First-principles data

[rVV10] PbSO (space group P21212): lowest optical phonon at the zone centre (negative if imaginary) = 21.72 cm⁻¹